## Cu$_{2}$CdGeTe$_{3}$S (Cm, #8)
r2SCAN+rVV10 results
Pugh's ductility index (B/G): 2.51
compressional wave velocity: 3.94 km s⁻¹
shear wave velocity: 2.01 km s⁻¹
average elastic wave velocity v$_{m}$: 2.25 km s⁻¹
Debye temperature (Θ$_{D}$): 227 K
minimum lattice thermal conductivity: 0.51 W m⁻¹ K⁻¹

## MgBeSe2 (Cm)
DFT-r2SCAN results
peak electromechanical coupling k² of the shear thickness mode: 0.8 %
maximum effective transverse piezoelectric coefficient e$_{31}$,f: 0.18 C m⁻²
highest figure of merit for piezoelectric energy harvesting: 0.45 GPa